## TmMoO$_4$Cl (space group C2/m)
DFT-r2SCAN results
elastic stiffness C11: 164 GPa
elastic stiffness C12: 47.9 GPa
elastic stiffness C13: 71.8 GPa
elastic stiffness C22: 170 GPa
elastic stiffness C23: 28.5 GPa
elastic stiffness C33: 133 GPa

## L21 TmCu₂In
DFT-r2SCAN results
elastic stiffness C11: 145 GPa
elastic stiffness C12: 78.2 GPa
elastic stiffness C44: 59.7 GPa

## Mg$_2$Zn$_2$Ga (space group Immm)
DFT-r2SCAN results
elastic stiffness C44: 24.3 GPa
elastic stiffness C55: 13.6 GPa
elastic stiffness C66: 47.5 GPa

## Zr$_3$Ni$_8$Al (space group R3m)
DFT-r2SCAN results
elastic stiffness C11: 298 GPa
elastic stiffness C12: 132 GPa
elastic stiffness C13: 116 GPa
elastic stiffness C33: 312 GPa
elastic stiffness C44: 64.5 GPa
elastic stiffness C14: -5.7 GPa

## Sr$_2$RhIrO$_8$ (space group P-1)
DFT-r2SCAN results
elastic stiffness C24: 5.7 GPa
elastic stiffness C25: 2.8 GPa
elastic stiffness C26: 25.4 GPa
elastic stiffness C34: 0.0 GPa
elastic stiffness C35: -16.2 GPa
elastic stiffness C36: -3.7 GPa

## Co$_3$(BO$_3$)(PO$_4$) (space group Cm)
r2SCAN+U results
elastic stiffness C44: 34.5 GPa
elastic stiffness C55: 55.5 GPa
elastic stiffness C66: 40.6 GPa
elastic stiffness C15: 6.9 GPa
elastic stiffness C25: -0.1 GPa
elastic stiffness C35: -3.8 GPa

## Ca3Au4Si2 (space group C2/m)
DFT-r2SCAN results
elastic stiffness C44: 28.9 GPa
elastic stiffness C55: 29.3 GPa
elastic stiffness C66: 28.4 GPa
elastic stiffness C15: -21.2 GPa
elastic stiffness C25: -20.5 GPa
elastic stiffness C35: -24.2 GPa

## YFeSn$_2$ (space group P-1)
DFT-r2SCAN results
elastic stiffness C44: 13.7 GPa
elastic stiffness C55: 35.5 GPa
elastic stiffness C66: 30.9 GPa
elastic stiffness C14: -2.7 GPa
elastic stiffness C15: -1.1 GPa
elastic stiffness C16: 2.0 GPa

## BaCaGa$_4$O$_8$ (space group Imm2)
DFT-r2SCAN results
elastic stiffness C11: 147 GPa
elastic stiffness C12: 52.1 GPa
elastic stiffness C13: 55.2 GPa
elastic stiffness C22: 182 GPa
elastic stiffness C23: 65.8 GPa
elastic stiffness C33: 156 GPa

## W$_2$TeSe$_3$ (space group Pm)
r2SCAN+rVV10 results
elastic stiffness C44: 10.3 GPa
elastic stiffness C55: 9.0 GPa
elastic stiffness C66: 66.4 GPa
elastic stiffness C15: 3.9 GPa
elastic stiffness C25: -3.6 GPa
elastic stiffness C35: -0.5 GPa

## Zr$_6$MoSb$_2$ (space group P-62m)
DFT-r2SCAN results
elastic stiffness C11: 178 GPa
elastic stiffness C12: 108 GPa
elastic stiffness C13: 79.1 GPa
elastic stiffness C33: 159 GPa
elastic stiffness C44: 71.9 GPa

## SiO$_2$ (space group C2/m)
DFT-r2SCAN results
elastic stiffness C44: 17.7 GPa
elastic stiffness C55: 15.2 GPa
elastic stiffness C66: 28.7 GPa
elastic stiffness C15: -2.6 GPa
elastic stiffness C25: 2.8 GPa
elastic stiffness C35: 10.4 GPa

## Mg$_8$Ir$_2$Ag (space group C2/m)
DFT-r2SCAN results
elastic stiffness C11: 97.9 GPa
elastic stiffness C12: 41.2 GPa
elastic stiffness C13: 37.3 GPa
elastic stiffness C22: 116 GPa
elastic stiffness C23: 55.7 GPa
elastic stiffness C33: 111 GPa

## NiMnTi2O6 (space group R3)
r2SCAN+U results
elastic stiffness C11: 335 GPa
elastic stiffness C12: 163 GPa
elastic stiffness C13: 115 GPa
elastic stiffness C33: 264 GPa
elastic stiffness C44: 72.5 GPa
elastic stiffness C14: 8.4 GPa

## Co$_2$Pt (space group Cmcm)
DFT-r2SCAN results
elastic stiffness C11: 317 GPa
elastic stiffness C12: 198 GPa
elastic stiffness C13: 179 GPa
elastic stiffness C22: 340 GPa
elastic stiffness C23: 141 GPa
elastic stiffness C33: 390 GPa

## Ag$_2$HfF$_8$ (space group P-3m1)
DFT-r2SCAN results
remark: elastically unstable
elastic stiffness C11: 70.5 GPa
elastic stiffness C12: 112 GPa
elastic stiffness C13: 36.9 GPa
elastic stiffness C33: 196 GPa
elastic stiffness C44: 12.1 GPa
elastic stiffness C14: -0.4 GPa

## CuSnF$_6$ (space group P-1)
DFT-r2SCAN results
elastic stiffness C44: 32.8 GPa
elastic stiffness C55: 33.3 GPa
elastic stiffness C66: 24.8 GPa
elastic stiffness C14: 17.2 GPa
elastic stiffness C15: 2.2 GPa
elastic stiffness C16: 5.6 GPa

## Mn$_4$Rh$_5$Zn (space group P4/mmm)
DFT-r2SCAN results
elastic stiffness C11: 271 GPa
elastic stiffness C12: 151 GPa
elastic stiffness C13: 136 GPa
elastic stiffness C33: 266 GPa
elastic stiffness C44: 105 GPa
elastic stiffness C66: 109 GPa

## KLaP$_4$O$_{12}$ (space group P2$_1$)
DFT-r2SCAN results
elastic stiffness C46: -2.5 GPa

## double perovskite Sr$_2$LaBiO$_6$
DFT-r2SCAN results
elastic stiffness C44: 54.4 GPa
elastic stiffness C55: 44.6 GPa
elastic stiffness C66: 63.5 GPa
elastic stiffness C15: -0.9 GPa
elastic stiffness C25: 10.8 GPa
elastic stiffness C35: -10.8 GPa

## InSbSe (space group Pm)
r2SCAN+rVV10 and r2SCAN results
elastic stiffness C11: 44.3 GPa
elastic stiffness C12: 17.8 GPa
elastic stiffness C13: 8.0 GPa
elastic stiffness C22: 68.6 GPa
elastic stiffness C23: 10.2 GPa
elastic stiffness C33: 27.6 GPa

## Zr2TiS6 (space group C2/m)
r2SCAN+rVV10 results
elastic stiffness C11: 39.2 GPa
elastic stiffness C12: 15.9 GPa
elastic stiffness C13: 29.3 GPa
elastic stiffness C22: 145 GPa
elastic stiffness C23: 22.0 GPa
elastic stiffness C33: 104 GPa

## cubic Laves phase SrRh$_2$
DFT-r2SCAN results
elastic stiffness C11: 168 GPa
elastic stiffness C12: 93.0 GPa
elastic stiffness C44: 43.7 GPa

## YMgZn (space group Pnma)
DFT-r2SCAN results
elastic stiffness C11: 135 GPa
elastic stiffness C12: 18.8 GPa
elastic stiffness C13: 21.0 GPa
elastic stiffness C22: 103 GPa
elastic stiffness C23: 49.9 GPa
elastic stiffness C33: 100 GPa

## Pd2In2Bi (space group P4/mbm)
DFT-r2SCAN results
elastic stiffness C11: 135 GPa
elastic stiffness C12: 95.8 GPa
elastic stiffness C13: 76.3 GPa
elastic stiffness C33: 141 GPa
elastic stiffness C44: 32.1 GPa
elastic stiffness C66: 20.7 GPa

## LaY2SnN (space group P4/mmm)
DFT-r2SCAN results
elastic stiffness C11: 161 GPa
elastic stiffness C12: 63.8 GPa
elastic stiffness C13: 43.2 GPa
elastic stiffness C33: 154 GPa
elastic stiffness C44: 40.6 GPa
elastic stiffness C66: 70.4 GPa

## ThMoB4 (space group Cmmm)
DFT-r2SCAN results
elastic stiffness C11: 469 GPa
elastic stiffness C12: 79.7 GPa
elastic stiffness C13: 132 GPa
elastic stiffness C22: 470 GPa
elastic stiffness C23: 126 GPa
elastic stiffness C33: 419 GPa

## Sr$_5$P$_4$ (space group Cmce)
r2SCAN+rVV10 results
elastic stiffness C44: 23.3 GPa
elastic stiffness C55: 34.6 GPa
elastic stiffness C66: 17.9 GPa

## LaP$_2$ (space group Cc)
DFT-r2SCAN results
elastic stiffness C44: 43.7 GPa
elastic stiffness C55: 44.8 GPa
elastic stiffness C66: 45.1 GPa
elastic stiffness C15: 1.9 GPa
elastic stiffness C25: 1.7 GPa
elastic stiffness C35: -3.0 GPa

## Mn$_3$CoB$_4$ (space group Pm)
DFT-r2SCAN results
elastic stiffness C46: -3.1 GPa

## SrCaMnTe$_3$ (space group Cmcm)
r2SCAN+rVV10 results
remark: elastically unstable
elastic stiffness C44: -6.6 GPa
elastic stiffness C55: 21.9 GPa
elastic stiffness C66: 28.5 GPa

## Bi$_2$Ga$_4$O$_9$ (space group Pbam)
DFT-r2SCAN results
elastic stiffness C11: 144 GPa
elastic stiffness C12: 77.4 GPa
elastic stiffness C13: 60.5 GPa
elastic stiffness C22: 164 GPa
elastic stiffness C23: 70.2 GPa
elastic stiffness C33: 222 GPa